1. BaC2N4Sr [R-3m, No. 166]: HSEsol net magnetic moment 0.00 μB per formula unit